| crystal | space group | functional | result |
|---|---|---|---|
| Al1 Ni1 Yb1 | P-62m | r2SCAN | avg. Bader charge (Yb) 1.27 e; avg. Bader charge (Ni) -1.93 e; avg. Bader charge (Al) 0.66 e |
| Rh6 Sn1 Ta1 | P4/mmm | r2SCAN | avg. Bader charge (Ta) 1.64 e; avg. Bader charge (Rh) -0.42 e; avg. Bader charge (Sn) 0.87 e |
| Ca2CdAs2 | Cmc21 | r²SCAN+rVV10 | avg. Bader charge (Ca) 1.43 e; avg. Bader charge (Cd) 0.25 e; avg. Bader charge (As) -1.55 e |
| Ba2 Pd3 Zn1 | Pmm2 | r2SCAN | avg. Bader charge (Ba) 1.27 e; avg. Bader charge (Pd) -0.83 e; avg. Bader charge (Zn) -0.06 e |
| Fe2 Pt9 Ru1 | P4/mmm | r2SCAN | avg. Bader charge (Fe) 1.05 e; avg. Bader charge (Ru) 0.57 e; avg. Bader charge (Pt) -0.30 e |
| Na2MoTe4O12 | C2/c | r2SCAN | avg. Bader charge (Na) 0.89 e; avg. Bader charge (Mo) 2.83 e; avg. Bader charge (Te) 2.41 e; avg. Bader charge (O) -1.19 e |
| Al3 Cu1 Ge2 Hf3 | P-62m | r2SCAN | avg. Bader charge (Hf) 1.33 e; avg. Bader charge (Cu) -2.78 e; avg. Bader charge (Al) 1.17 e; avg. Bader charge (Ge) -2.36 e |
| C2 Mo1 W1 | Pmm2 | r2SCAN | avg. Bader charge (W) 1.50 e; avg. Bader charge (Mo) 1.32 e; avg. Bader charge (C) -1.41 e |
| Cl6 I1 Sb1 | P-1 | r²SCAN+rVV10 | avg. Bader charge (Sb) 2.30 e; avg. Bader charge (I) 0.46 e; avg. Bader charge (Cl) -0.46 e |
| TaCrB3 | Cmcm | r2SCAN | avg. Bader charge (Ta) 1.57 e; avg. Bader charge (Cr) 0.90 e; avg. Bader charge (B) -0.82 e |
| Hf2 Ni2 Sb1 | P4/mbm | r2SCAN | avg. Bader charge (Hf) 1.56 e; avg. Bader charge (Ni) -1.16 e; avg. Bader charge (Sb) -0.79 e |
| In4 La1 Sc1 Y2 | R-3m | r2SCAN | avg. Bader charge (La) 1.10 e; avg. Bader charge (Y) 1.42 e; avg. Bader charge (Sc) 1.33 e; avg. Bader charge (In) -1.32 e |